DFT results

1. tetragonal Ni$_4$Nb$_4$TaP$_4$ (I4/m, tetragonal): DFT-r2SCAN elongation of the equilibrium crystal shape 1.07, flatness of the crystal's equilibrium form 1, largest {hkl} Wulff area fraction 26 %, weighted surface energy of the Wulff shape 2.19 J/m2, E$_{form}$ (5 nm NP) -0.691 eV atom⁻¹, equilibrium crystal shape (ECS) sphericity Ψ 0.96
2. monoclinic Ir$_2$InO$_6$ (P2$_1$/m, monoclinic): DFT-r2SCAN elongation of the equilibrium crystal shape 1.1, flatness of the crystal's equilibrium form 1.32, largest {hkl} Wulff area fraction 28 %, weighted surface energy of the Wulff shape 1.33 J/m2, E$_{form}$ (5 nm NP) -0.934 eV atom⁻¹, equilibrium crystal shape (ECS) sphericity Ψ 0.91
3. cubic OsSrRa$_2$O$_6$ (Fm-3m, cubic): DFT-r2SCAN elongation of the equilibrium crystal shape 1.01, flatness of the crystal's equilibrium form 1.05, largest {hkl} Wulff area fraction 14 %, weighted surface energy of the Wulff shape 0.937 J/m2, E$_{form}$ (5 nm NP) -2.284 eV atom⁻¹, equilibrium crystal shape (ECS) sphericity Ψ 0.95
4. YMo2Fe5Co5 (P-1): DFT-r2SCAN elongation of the equilibrium crystal shape 1.021, flatness of the crystal's equilibrium form 1.01, weighted surface energy of the Wulff shape 2.36 J/m2, E$_{form}$ (5 nm NP) 0.256 eV atom⁻¹, equilibrium crystal shape (ECS) sphericity Ψ 0.96
5. orthorhombic tantalum monoboride (Cmcm, orthorhombic): DFT-r2SCAN elongation of the equilibrium crystal shape 1.07, flatness of the crystal's equilibrium form 1.03, largest {hkl} Wulff area fraction 41 %, weighted surface energy of the Wulff shape 3.48 J/m2, E$_{form}$ (5 nm NP) -0.576 eV atom⁻¹, equilibrium crystal shape (ECS) sphericity Ψ 0.95
6. hexagonal Ta$_5$Ge$_3$B (P6$_3$/mcm, hexagonal): DFT-r2SCAN elongation of the equilibrium crystal shape 1.03, flatness of the crystal's equilibrium form 1, largest {hkl} Wulff area fraction 39 %, weighted surface energy of the Wulff shape 2.074 J/m2, E$_{form}$ (5 nm NP) -0.253 eV atom⁻¹, equilibrium crystal shape (ECS) sphericity Ψ 0.96
7. AlNb$_4$C$_3$ MAX phase: DFT-r2SCAN elongation of the equilibrium crystal shape 1.17, flatness of the crystal's equilibrium form 1, largest {hkl} Wulff area fraction 45.1 %, weighted surface energy of the Wulff shape 2.31 J/m2, E$_{form}$ (5 nm NP) -0.409 eV atom⁻¹, equilibrium crystal shape (ECS) sphericity Ψ 0.93
8. rhombohedral MoMg$_3$O$_6$ (R3, rhombohedral): DFT-r2SCAN (remark: with most of the surface rearranged) elongation of the equilibrium crystal shape 1